{"formula": "barium lanthanum titanium oxide BaLa₂Ti₃O₁₀", "sg": "No. 63", "xc": "DFT-r2SCAN", "highest polar longitudinal frequency [cm-1]": 880}
{"formula": "MoTeSe", "sg": "No. 160", "xc": "r2SCAN and r2SCAN+rVV10", "highest polar longitudinal frequency [cm-1]": 324}
{"formula": "SnGe3Se4", "sg": "Pm", "xc": "r2SCAN and r2SCAN+rVV10", "highest polar longitudinal frequency [cm-1]": 232}
{"formula": "Zn₅SeS₄", "sg": "No. 119", "xc": "DFT-r2SCAN", "highest polar longitudinal frequency [cm-1]": 335}
{"formula": "rhodium tetrafluoride", "sg": "No. 43", "xc": "PBEsol+U", "highest polar longitudinal frequency [cm-1]": 703}
{"formula": "La₄N₂Se₃", "sg": "No. 12", "xc": "r2SCAN and r2SCAN+rVV10", "highest polar longitudinal frequency [cm-1]": 587}
{"formula": "zinc nitrate", "sg": "No. 148", "xc": "DFT-r2SCAN", "highest polar longitudinal frequency [cm-1]": 1485}
{"formula": "sodium hexachlorotitanate(III)", "sg": "No. 14", "xc": "r2SCAN+U and HSE06", "highest polar longitudinal frequency [cm-1]": 354}